DFT results

At the PET-MAD-S 1.6 (machine-learned potential) level, PdPtTa2 [Cmmm] shows a cell volume V of 129.0 Å³ and a number of formula units Z of 2.
At the DFT (PBEsol) level, Cd2SSe [R3m] shows a cell volume V (hexagonal axes) of 318.4 Å³ and a number of formula units Z of 3.
According to DFT (PBEsol), HfSi2Ti [C2] has a conventional cell volume of 125.3 Å³ and a number of formula units Z of 2.
According to hybrid DFT (HSE06), Ga [P-1] has a cell volume of 55.62 Å³ and a number of atoms in the cell of 3.
According to SevenNet-0 (machine-learned potential), O6Si2Sn [C222] has a cell volume of 297.9 Å³ and a number of atoms in the cell of 18.
According to DFT (PBE), RbGeBO4 [P31c] has a unit cell volume (14 atoms) of 188.6 Å³ and a volume per atom of 13.47 Å³.
According to HSE12s, AuPd2Sc2Zn [Amm2] has a unit cell volume of 207.3 Å³ and a number of atoms in the cell of 12.
At the DFT (r2SCAN) level, La2Pd3Si2 [C2/m] shows a unit cell volume of 282.1 Å³ and a number of formula units Z of 2.
At the r2SCANh level, HoGa31O48 [P1] shows a volume of the conventional unit cell of 752.8 Å³ and a number of formula units Z of 1.
At the SCAN+rVV10 level, HgIInTe [P3m1] shows a unit cell volume (4 atoms) of 145.6 Å³.
At the r2SCAN+rVV10 level, Se2TlY [P6_3/mmc] shows a volume of the conventional unit cell (Z = 2) of 228.3 Å³.
At the PET-OMat-S (machine-learned potential) level, CoFe2Pd [P2/m] shows a conventional cell volume of 50.44 Å³ and a number of atoms in the cell of 4.
At the DFT (PBE) level, C2SiTi [R3m] shows a volume of the conventional unit cell (hexagonal axes) of 144.0 Å³ and a number of formula units Z of 3.
According to hybrid DFT (HSE06), D019 InSc3 has a volume of the unit cell (8 atoms) of 187.6 Å³.
According to SevenNet-l3i5+D3(BJ) (machine-learned potential), AgLiNbO6Sb [R3] has a conventional cell volume (hexagonal axes, 30 atoms) of 345.1 Å³.
According to DFT (r2SCAN), InIrZn [Imma] has a cell volume of 230.6 Å³ and a number of formula units Z of 4.
At the DFT (PBEsol) level, Al3Ca2Mg [R-3m] shows a unit-cell volume (hexagonal axes, Z = 3) of 400.5 Å³ and a volume per atom of 22.25 Å³.
At the DFT (PBEsol) level, BCdLiN2 [I-4m2] shows a cell volume V of 145.5 Å³ and a number of formula units Z of 2.
According to DFT (PBEsol), ordered Zr0.25Ti0.5Hf0.25N [P4mm] has a unit cell volume (8 atoms) of 84.70 Å³.
According to rev-vdW-DF2, MnNiSe2 [P-4m2] has a conventional cell volume of 73.36 Å³ and a number of formula units Z of 1.
At the r2SCAN+rVV10 level, F2GeO [Pnnm] shows a unit cell volume of 171.7 Å³ and a number of formula units Z of 4.
At the DFT (LDA) level, ordered MgI1.25Br0.75 [Cm] shows a volume of the conventional unit cell (24 atoms) of 723.8 Å³.
According to r2SCAN+D3(BJ)-ATM, RbZnInBr6 [P312] has a volume of the conventional unit cell of 308.1 Å³ and a number of atoms in the cell of 9.
According to PET-OMat-S (machine-learned potential), C3Ge5 [P3m1] has a volume of the unit cell (8 atoms) of 122.6 Å³.